First-principles data

Calculations on Ni6OF11 (space group Pm, no. 6) with r2SCAN+U yield an average QTAIM atomic volume of Ni of 8.7 Å^3, an average QTAIM atomic volume of O of 12.3 Å^3 and an average QTAIM atomic volume of F of 12.3 Å^3.